Computed values

Calculations on ordered Ga0.5Al1.5O3 (R3) with SevenNet-l3i5 (machine-learned potential) yield a unit cell volume (hexagonal axes, 30 atoms) of 271.9 Å³ and a volume per atom of 9.064 Å³.